First-principles data

* CdNiF5 in C2/c, #15: r2SCAN+U m*_DOS (electrons) 1.7 m₀, effective density of states in the conduction band at room temperature 5.4e+19 cm^-3, CB1–CB2 separation within the CBM spin channel 0.36 eV, m_h* 3.7 m₀, hole DOS effective mass 7.4 m₀, N_v at room temperature 5e+20 cm^-3